Simulation summary

r²SCAN gives the (100) surface of Sr4AgTa3O12 in P21/c (remark: perhaps lowered by a distortion) a surface formation energy of 0.77 J m⁻².